DFT results

orthorhombic GeSi₃O₈ (#65), -3% biaxial strain in the (010) plane by rigid-ion Morse (force field) => frequency of the lowest Γ-point optical mode (negative values denote imaginary frequencies) 53.30 cm⁻¹